{"formula": "Hf2Pd2In", "sg": "P4/mbm", "xc": "r²SCAN", "elastic shear modulus [GPa]": 58, "elastic modulus [GPa]": 153}
{"formula": "strontium monosilicide", "sg": "Cmcm, no. 63", "xc": "GGA-PBE", "mean density of states in a window of roughly ±0.2 eV centred on E_F [states/eV per atom]": 0.378}
{"formula": "NaMoN₂ (sodium molybdenum nitride)", "sg": "P6₃/mmc, no. 194", "xc": "r²SCAN", "maximum local moment m_max [μ_B]": 0.22, "net magnetization [T]": 0.14, "absolute DOS spin polarization at E_F [%]": 53, "ferromagnetic stabilization energy relative to the lowest competing magnetic order [meV per magnetic atom]": 0.0}
{"formula": "TeI", "sg": "R-3m", "xc": "r²SCAN", "theoretical direct gap E_g^dir [eV]": 0.32, "measured": "TeI (α, P-1): band gap = 1.3 eV (single crystal, electrical conductivity vs temperature)"}
{"formula": "α′-Ag₃In", "sg": "Pm-3m, no. 221", "case": "at 5 GPa", "xc": "GGA-PBEsol", "remark": "doubtful", "mean density of states in a window of roughly ±0.2 eV centred on E_F [states/eV per atom]": 0.281}
{"formula": "wurtzite aluminium phosphide", "sg": "P6₃mc, no. 186", "xc": "GGA-PBEsol", "ε(0)": 10.7, "measured": "AlP (F-43m): static permittivity = 9.8 (300 K)"}
{"formula": "Na₂BeTe₂ (sodium beryllium telluride)", "sg": "Ibam, no. 72", "xc": "HSE", "theoretical direct gap E_g^dir [eV]": 3.16}
{"formula": "MnCo3", "sg": "Pm-3m", "case": "(111) surface, 3.9 Å film", "xc": "vdW-DF-C09", "remark": "doubtful", "specific surface energy [J m⁻²]": 3.29}
{"formula": "ordered NaMg₀.₅Cd₀.₅", "sg": "P6₃/mmc, no. 194", "xc": "PET-MAD-S 1.6 (machine-learned potential)", "remark": "without LO-TO splitting", "top zone-centre optical mode [cm⁻¹]": 197}
{"formula": "ordered Sn₀.₂₅Ge₀.₇₅", "sg": "P3m1, no. 156", "xc": "HSEsol", "remark": "doubtful: the step to a band edge, which was taken from another method's bands, may not hold here", "theoretical energy band gap [eV]": 0.00}
{"formula": "WSeS", "sg": "P-3m1", "xc": "derived from a calculation of masses (PBEsol's bands fitted to HSE06's, with spin-orbit coupling)", "limited electron density-of-states effective mass (HSE06) [m₀]": 1.74}
{"formula": "L1₁-ordered CuPt", "case": "+3% biaxial strain parallel to (0001), zero out-of-plane strain", "xc": "PET-MAD-S 1.6 (machine-learned potential)", "lowest zone-center optical phonon frequency (negative if imaginary) [cm⁻¹]": 111.7}
{"formula": "NbMoS4", "sg": "C2/m", "case": "sheet, 1 layer", "xc": "PBE+D3(BJ)", "cleavage energy E_cl [J m⁻²]": 0.56}
{"formula": "Ac8(AsO3)7(AsO4)", "sg": "Pm", "xc": "GW (G0W0@r2SCAN)", "theoretical energy band gap [eV]": 4.55}
{"formula": "barium nitride hydride", "sg": "R-3m, no. 166", "case": "biaxially strained by -0.5% in the (0001) plane", "xc": "HSE06@PBE", "theoretical energy band gap [eV]": 1.99}
{"formula": "La2OSeF2", "sg": "R-3m", "xc": "r²SCAN", "electronic contribution to the dielectric constant from r2SCAN": 4.56}